First-principles data

Task: estimate the DFT-r2SCAN result for LiO3Pa in R-3c.
Answer: density 7.19 g/cm3, signed distance to the hull of all other phases (positive above) 46 meV atom⁻¹ and cohesive energy per atom 6.66 eV/atom

Q: What does DFT-r2SCAN give for amorphous cobalt-silicon-boron (70 at.% Co, 18 at.% Si and 12 at.% B) (remark: a learned potential made the glass)?
A: The density is 7.700 g/cm3, the average CN is 12.11, the average bond length is 2.440 Å and the energy of formation ΔEf is -0.088 eV/atom.